Simulation summary

At the r2SCAN meta-GGA level, RbLaF4 (Pnma, No. 62) (300 K) shows a frequency at 50% cumulative lattice thermal conductivity for 100 nm grains of 54 cm-1 and a frequency at 90% cumulative lattice thermal conductivity for 100 nm grains of 145 cm-1.
According to r2SCAN+U+rVV10, TlCaVCl6 (P312) has a principal EFG component Vzz at the V site of 7.37 ×10²¹ V/m², a η of the EFG at V of 0.00, a magnitude of CQ(V) of 9.27 MHz, a highest NQR transition frequency for V of 1.99 MHz, a principal EFG component Vzz at the Cl site of 8.77 ×10²¹ V/m² and a η of the EFG at Cl of 0.52.
According to r2SCAN meta-GGA, NbMo (P4/nmm, No. 129) has a dNN(Nb–Mo) of 2.76 Å and a Mo–Mo nearest-neighbor distance of 2.77 Å.
According to r2SCAN+U shifted to the HSE06 gap, K2VF5·H2O (C2/c) has a direct absorption onset at α = 1 μm⁻¹ of 6.95 eV, a calculated onset–gap separation (E_onset − E_gap) of 3.37 eV, a direct absorption onset at α = 10 μm⁻¹ of 7.47 eV, an α_direct at λ = 589 nm of 0.00 per μm and a theoretical maximum power conversion efficiency of a 0.5 μm thick solar cell from direct absorption of 0.1 %.
According to r2SCAN+rVV10, CaAgBr4 (P2_1/c, No. 14) has an in-plane me* of 23 m_0, a m*_DOS (electrons) of 18 m_0, a Nc at 300 K of 1.9e+21 cm^-3, an energy separation to the next conduction band of the same spin of 0.00 eV, a hole mass of 5.6 m_0 and a hole eff. mass (in-plane) of 4.6 m_0.
According to r2SCAN meta-GGA, U4Ru7As6 (Im-3m, No. 229) (remark: metallic, and in good metals electrons carry most of the heat) has a bulk/shear modulus ratio of 1.93, a longitudinal sound velocity vL of 4.97 km s⁻¹, a transverse speed of sound of 2.75 km s⁻¹, an average acoustic velocity of 3.06 km s⁻¹, a Debye temp. of 354 K and a minimum lattice thermal conductivity of 0.88 W/m·K.
At the HSE12 level, Cs2ScLuS4 (P-3m1) shows a calculated minimum direct energy gap of 4.040 eV.
At the HSE06 hybrid DFT level, KCaMnCl5 (C2/c, No. 15) shows a calculated smallest direct gap of 5.68 eV.
According to r2SCAN with the coupling to phonons, Al2B3 (R-3m, No. 166) (spin-orbit: if heavy) has a Sommerfeld coefficient γ (r2SCAN, SOC-corrected where applicable) of 2.87 mJ/(mol K²).
At the r2SCAN meta-GGA level, MgAgAs-type ScAuSn (elements: metals) shows a minimum site-exchange energy of two unlike atoms of 2.98 eV.
At the r2SCAN+rVV10 level, LiLaSb2 (P4/nmm) shows a La 5d orbital occupancy per atom of 2.1, an occupied La 5d band centre relative to EF of -2.06 eV, a La 4f orbital occupancy per atom of 0.2, an occupied La 4f band centre relative to EF of -1.05 eV, a Sb 5s orbital occupancy per atom of 1.6 and an occupied Sb 5s band centre relative to EF of -8.65 eV.
According to r2SCAN+rVV10, Fr2NaTbI6 (Fm-3m) has an electron effective mass of 1.30 m_0.
At the r2SCAN+rVV10 level, C13H13BrO3S (P-1) shows a volume per atom of 10 Å3/atom.
According to r2SCAN meta-GGA, Y3Pt2ZnIn3 (P-62m, No. 189) has a PDOS(EF) of yttrium 4d orbitals per eV per atom of Y of 0.48, a PDOS(EF) of platinum 5d orbitals per eV per atom of Pt of 0.15, a PDOS(EF) of zinc 3d orbitals per eV per atom of Zn of 0.008, a PDOS(EF) of indium 5s orbitals per eV per atom of In of 0.038 and a PDOS(EF) of indium 5p orbitals per eV per atom of In of 0.31.
At the GW (G0W0 from r2SCAN) level, monoclinic LiYO2 shows a calculated energy gap of 6.5 eV.
At the r2SCAN meta-GGA level, the (010) surface of Na3AlH6 (P2_1/c, No. 14) (outermost layer H, subsurface H) shows a calculated forbidden gap width at the crystal surface of 2.93 eV.
According to r2SCAN with HSE06 band edges, the V_Zn defect in Ag2CdZn3Ga2S8 (P1, No. 1) (site 1a: 0.49 0.83 0.76) (remark: further charges may be stable) has a zero-phonon transition energy for electron capture by the q = -1 defect of 1.66 eV, a relaxation energy for electron capture in charge state -1 of 0.27 eV, a mean phonon energy ħω for electron capture at q = -1 of 32 meV, a HR factor S, lower limit (e⁻ capture, charge state -1) of 8.4, a classical energy barrier to non-radiative electron capture by the defect in charge state -1 of 1.81 eV and a peak emission energy Eem for electron capture at charge -1 (if radiative) of 1.39 eV.
According to r2SCAN meta-GGA, LaRu3B2 (P6/mmm, No. 191) has a combined compliance S11 + S12 (0 K) of 2.37 1/TPa, a 0 K compliance matrix element S13 of -0.90 1/TPa and a 0 K compliance matrix element S33 of 3.49 1/TPa.
At the r2SCAN meta-GGA level, Rh7Ir3 (C2/m) shows an absorptive part of the interband relative permittivity at 0.5 eV of 131, an absorptive part of the interband relative permittivity at 0.75 eV of 70, an absorptive part of the interband relative permittivity at 1 eV of 55, an absorptive part of the interband relative permittivity at 1.25 eV of 50, an absorptive part of the interband relative permittivity at 1.5 eV of 48 and an absorptive part of the interband relative permittivity at 2 eV of 35.
According to r2SCAN+rVV10, InVSe2 (Cm) has an In 5s orbital occupancy per atom of 1.6, an occupied In 5s band center relative to the valence band maximum of -4.01 eV, an In 5p orbital occupancy per atom of 1.3, a V 3d orbital occupancy per atom of 3.7, an occupied V 3d band center relative to the valence band maximum of -1.88 eV and a Se 4p orbital occupancy per atom of 4.6.
According to PBE0, a nearest-neighbor H_i–V_Zn pair in InGaZnO4 (P2/m, No. 10) (long-range-ordered alloy) (remark: the host may rearrange around v_Zn–H_i(+1)) has a (+/−) charge transition level above the VBM of 1.23 eV.
According to HSE06 hybrid DFT, a nearest-neighbor Ti_Si–C_Si pair in β-Si3N4 (P6_3/m, No. 176) (remark: another spin is within 0.1 eV) has a net spin moment at charge -2 of 0 μ_B.
At the isotropic Eliashberg theory in r2SCAN level, Y6ScS8 (Fm-3m) shows an isotropic Eliashberg Tc of 0.2 K.
According to r2SCAN+U, SrMnGe2O6 (C2/c, No. 15) (600 K) has a lattice thermal conductivity κL of an individual 100 nm crystallite along the a axis of 2.1 W/m·K, a lattice thermal conductivity along the b axis within a single 100 nm grain of 1.8 W/m·K and a c-axis lattice thermal conductivity of a single 100 nm grain of 2.4 W/m·K.